Simulation summary

* cubic Na₃SbO₃ (space group I4̄3m), native antimony interstitial (Sbᵢ): r2SCAN with HSE06 band edges (remark: further charges may be stable) zero phonon line (electron capture at charge +1) 2.06 eV, relaxation energy (electron capture at charge +1) 1.19 eV, mean phonon energy (electron capture at charge +1) 30 meV, lower bound on the Huang Rhys factor (electron capture at charge +1) 39.6, classical barrier to nonradiative capture (electron capture at charge +1) 0.16 eV, emission peak if radiative (electron capture at charge +1) 0.87 eV
* M-LiTa₃O₈, tungsten dopant on a tantalum site (WTa), site 4e at 0 0.67 0.25: DD-RSH-CAM zero phonon line (hole capture at charge 0) 4.08 eV, relaxation energy (hole capture at charge 0) 0.98 eV, mean phonon energy (hole capture at charge 0) 102 meV, lower bound on the Huang Rhys factor (hole capture at charge 0) 9.7, classical barrier to nonradiative capture (hole capture at charge 0) 2.44 eV, emission peak if radiative (hole capture at charge 0) 3.09 eV
* cubic Ge(SeO₃)₂ (space group Pa3̄), fluorine dopant on an oxygen site (FO): r2SCAN with HSE06 band edges zero phonon line (hole capture at charge 0) 2.70 eV, relaxation energy (hole capture at charge 0) 1.37 eV, mean phonon energy (hole capture at charge 0) 53 meV, lower bound on the Huang Rhys factor (hole capture at charge 0) 25.7, classical barrier to nonradiative capture (hole capture at charge 0) 0.32 eV, emission peak if radiative (hole capture at charge 0) 1.33 eV
* tetragonal Li₂CN₂ (space group I4/mmm), vanadium dopant on a lithium site: r2SCAN with HSE06 band edges zero phonon line (hole capture at charge 0) 3.26 eV, relaxation energy (hole capture at charge 0) 1.09 eV, mean phonon energy (hole capture at charge 0) 80 meV, classical barrier to nonradiative capture (hole capture at charge 0) 1.09 eV, emission peak if radiative (hole capture at charge 0) 2.17 eV, emission width at 300 K (hole capture at charge 0) 0.73 eV
* ZnSiAsP (space group I212121), Nd on Zn's site: r2SCAN with HSE06 band edges zero phonon line (hole capture at charge 0) 1.61 eV, relaxation energy (hole capture at charge 0) 0.45 eV, mean phonon energy (hole capture at charge 0) 26 meV, classical barrier to nonradiative capture (hole capture at charge 0) 0.75 eV, emission peak if radiative (hole capture at charge 0) 1.16 eV, emission width at 300 K (hole capture at charge 0) 0.37 eV
* O3-NaRhO₂ (space group R3̄m), vacant oxygen site (VO): r2SCAN with HSE06 band edges zero phonon line (hole capture at charge -1) 2.43 eV, relaxation energy (hole capture at charge -1) 0.44 eV, mean phonon energy (hole capture at charge -1) 48 meV, lower bound on the Huang Rhys factor (hole capture at charge -1) 9.3, classical barrier to nonradiative capture (hole capture at charge -1) 2.24 eV, emission peak if radiative (hole capture at charge -1) 1.99 eV
* CaCo2O4 (space group Pnma), La on Ca's site: r2SCAN with HSE06 band edges (remark: further charges may be stable) zero phonon line (hole capture at charge 0) 2.51 eV, relaxation energy (hole capture at charge 0) 0.32 eV, mean phonon energy (hole capture at charge 0) 57 meV, lower bound on the Huang Rhys factor (hole capture at charge 0) 5.5, classical barrier to nonradiative capture (hole capture at charge 0) 3.79 eV, emission peak if radiative (hole capture at charge 0) 2.19 eV
* rhombohedral RbSmO₂ (space group R3̄m), vacant rubidium site (VRb): r2SCAN with HSE06 band edges (remark: further charges may be stable) zero phonon line (electron capture at charge 0) 4.10 eV, relaxation energy (electron capture at charge 0) 0.96 eV, mean phonon energy (electron capture at charge 0) 39 meV, lower bound on the Huang Rhys factor (electron capture at charge 0) 24.5, classical barrier to nonradiative capture (electron capture at charge 0) 2.56 eV, emission peak if radiative (electron capture at charge 0) 3.14 eV
* CuMgVO4 (space group Cmcm, #63), Pr substitutional on Cu: r2SCAN with HSE06 band edges (remark: further charges may be stable) zero phonon line (electron capture at charge +2) 1.40 eV
* MgCd2ZnTe4 (space group I-4), F on Te's site: r2SCAN+rVV10 with HSE06 band edges zero phonon line (electron capture at charge 0) 1.23 eV, mean phonon energy (electron capture at charge 0) 11 meV, classical barrier to nonradiative capture (electron capture at charge 0) 0.01 eV
* Nb2Se9 (space group P-1), N on Se's site, site 2i at 0.08 0.84 0.17: r2SCAN+rVV10 with HSE06 band edges zero phonon line (hole capture at charge -1) 1.04 eV, relaxation energy (hole capture at charge -1) 0.33 eV, mean phonon energy (hole capture at charge -1) 39 meV, lower bound on the Huang Rhys factor (hole capture at charge -1) 8.5, classical barrier to nonradiative capture (hole capture at charge -1) 0.38 eV, emission peak if radiative (hole capture at charge -1) 0.71 eV
* orthorhombic Te₂SO₇ (space group Pmn2₁), carbon dopant on an oxygen site (CO), site 2a at 0 0.36 0.22: r2SCAN+rVV10 with HSE06 band edges (remark: The perfect crystal gains by a distortion that a defect or a carrier set off in another calculation, so it is probably unstable at 0 K, and these numbers are for the undistorted form) zero phonon line (electron capture at charge 0) 2.27 eV, classical barrier to nonradiative capture (electron capture at charge 0) 0.01 eV
* tetragonal HgCdTe₂ (space group P4̄m2), tellurium-on-mercury antisite defect (TeHg): r2SCAN+rVV10 with HSE06 band edges (remark: further charges may be stable) zero phonon line (electron capture at charge +1) 0.42 eV, relaxation energy (electron capture at charge +1) 0.41 eV, mean phonon energy (electron capture at charge +1) 12 meV, lower bound on the Huang Rhys factor (electron capture at charge +1) 33.5, classical barrier to nonradiative capture (electron capture at charge +1) 0.00 eV
* RbSbS2 (space group P-1), Sb on S's site, site 2i at 0.29 0.38 0.62: r2SCAN+rVV10 with HSE06 band edges zero phonon line (hole capture at charge -1) 1.36 eV, relaxation energy (hole capture at charge -1) 0.47 eV, mean phonon energy (hole capture at charge -1) 21 meV, lower bound on the Huang Rhys factor (hole capture at charge -1) 22.6, classical barrier to nonradiative capture (hole capture at charge -1) 0.43 eV, emission peak if radiative (hole capture at charge -1) 0.89 eV
* cubic Y₂O₃ (space group Ia3̄), germanium dopant on an yttrium site (GeY), site 8a at 0 0 0: r2SCAN with HSE06 band edges zero phonon line (hole capture at charge -1) 3.11 eV, relaxation energy (hole capture at charge -1) 1.27 eV, mean phonon energy (hole capture at charge -1) 50 meV, lower bound on the Huang Rhys factor (hole capture at charge -1) 25.4, classical barrier to nonradiative capture (hole capture at charge -1) 0.67 eV, emission peak if radiative (hole capture at charge -1) 1.85 eV
* monoclinic BaMg₃TiN₄ (space group Cm), magnesium-on-barium antisite defect (MgBa): r2SCAN with HSE06 band edges zero phonon line (hole capture at charge -1) 2.89 eV, relaxation energy (hole capture at charge -1) 0.68 eV, mean phonon energy (hole capture at charge -1) 52 meV, lower bound on the Huang Rhys factor (hole capture at charge -1) 12.9, emission peak if radiative (hole capture at charge -1) 2.21 eV
* tetragonal Be₅Te₃Se₂ (space group I4̄m2), vacant selenium site (VSe): r2SCAN with HSE06 band edges zero phonon line (electron capture at charge +2) 1.37 eV, relaxation energy (electron capture at charge +2) 0.38 eV, mean phonon energy (electron capture at charge +2) 28 meV, lower bound on the Huang Rhys factor (electron capture at charge +2) 13.4, classical barrier to nonradiative capture (electron capture at charge +2) 0.65 eV, emission peak if radiative (electron capture at charge +2) 0.99 eV
* wolframite-type ScTaO₄, magnesium dopant on a scandium site (MgSc): DD-RSH-CAM zero phonon line (electron capture at charge 0) 5.24 eV, relaxation energy (electron capture at charge 0) 1.72 eV, mean phonon energy (electron capture at charge 0) 54 meV, lower bound on the Huang Rhys factor (electron capture at charge 0) 31.8, classical barrier to nonradiative capture (electron capture at charge 0) 1.79 eV, emission peak if radiative (electron capture at charge 0) 3.51 eV
* Ba2Ti4O9F2 (space group C2/m), Cl on O's site, site 2a at 0 0 0: r2SCAN with HSE06 band edges (remark: further charges may be stable) zero phonon line (hole capture at charge 0) 3.62 eV, relaxation energy (hole capture at charge 0) 0.83 eV, mean phonon energy (hole capture at charge 0) 75 meV, lower bound on the Huang Rhys factor (hole capture at charge 0) 11.0, classical barrier to nonradiative capture (hole capture at charge 0) 2.35 eV, emission peak if radiative (hole capture at charge 0) 2.79 eV
* monoclinic HfO2 (space group P21/c), Na on Hf's site: r2SCAN with HSE06 band edges zero phonon line (electron capture at charge -2) 4.05 eV, relaxation energy (electron capture at charge -2) 1.39 eV, mean phonon energy (electron capture at charge -2) 58 meV, lower bound on the Huang Rhys factor (electron capture at charge -2) 24.1, classical barrier to nonradiative capture (electron capture at charge -2) 1.27 eV, emission peak if radiative (electron capture at charge -2) 2.66 eV
* tetragonal Sr₄As₂O (space group I4/mmm), native arsenic interstitial (Asᵢ): r2SCAN+rVV10 with HSE06 band edges zero phonon line (electron capture at charge 0) 1.26 eV, relaxation energy (electron capture at charge 0) 0.45 eV, mean phonon energy (electron capture at charge 0) 29 meV, lower bound on the Huang Rhys factor (electron capture at charge 0) 15.7, classical barrier to nonradiative capture (electron capture at charge 0) 0.37 eV, emission peak if radiative (electron capture at charge 0) 0.81 eV
* tetragonal Ga₂AlSb₃ (space group I4̄m2), native antimony interstitial (Sbᵢ): r2SCAN+rVV10 with HSE06 band edges zero phonon line (hole capture at charge -1) 0.77 eV, relaxation energy (hole capture at charge -1) 0.11 eV, mean phonon energy (hole capture at charge -1) 26 meV, lower bound on the Huang Rhys factor (hole capture at charge -1) 4.1, classical barrier to nonradiative capture (hole capture at charge -1) 1.02 eV, emission peak if radiative (hole capture at charge -1) 0.66 eV
* orthorhombic CaC₂O₄ (space group Pmna), chlorine dopant on an oxygen site (ClO), site 4h at 0 0.47 0.18: r2SCAN with HSE06 band edges zero phonon line (hole capture at charge 0) 2.57 eV, relaxation energy (hole capture at charge 0) 1.15 eV, mean phonon energy (hole capture at charge 0) 138 meV, classical barrier to nonradiative capture (hole capture at charge 0) 0.44 eV, emission peak if radiative (hole capture at charge 0) 1.42 eV, emission width at 300 K (hole capture at charge 0) 0.94 eV
* orthorhombic YF₃, sulfur dopant on a fluorine site (SF), site 4c at 0.48 0.25 0.91: r2SCAN with HSE06 band edges (remark: further charges may be stable) zero phonon line (hole capture at charge -1) 5.25 eV, relaxation energy (hole capture at charge -1) 1.29 eV, mean phonon energy (hole capture at charge -1) 47 meV, lower bound on the Huang Rhys factor (hole capture at charge -1) 27.5, classical barrier to nonradiative capture (hole capture at charge -1) 3.05 eV, emission peak if radiative (hole capture at charge -1) 3.96 eV